crystal & symmetry & method & result \\
\hline
Cs₂TlLuF₆ & Fm-3m & r²SCAN & calculated direct band gap 5.51 eV; calculated band gap with SOC 4.85 eV \\
Zr₂NbSn & P4/mmm & r²SCAN & real relative permittivity (n² − k²) at 633 nm 1.0; imaginary part of the relative permittivity at 633 nm 23 \\